1. CeLaCs2S4 in P2/m, No. 10: r2SCAN+rVV10 V/N 31.9 Å3/atom
2. PuTlK2Cl6 in P21/c, No. 14: r2SCAN+U total magnetic moment per atom 0.50 μB per atom
3. InNiTm in P-62m, No. 189: r²SCAN CIELAB lightness L* 77, color coordinate a* -5, yellowness (b*) 2, CIELAB chroma C* 6
4. CaLa2S4 in I-42d: r²SCAN (remark: without LO-TO splitting) highest phonon wavenumber at q = 0 (without LO–TO splitting) 291 1/cm